amorphous gallium tin zinc zirconium oxide (Ga0.32Sn0.3Zn0.21Zr0.17O1.63)
functional: r2SCAN+rVV10
remark: a learned potential made the glass
Cahill-Pohl lower limit to the thermal conductivity at 300 K: 1.0 W/m·K
high-temperature k_min from the Cahill model: 1.1 W/m·K
vL: 5.45 km/s
shear wave speed: 2.80 km/s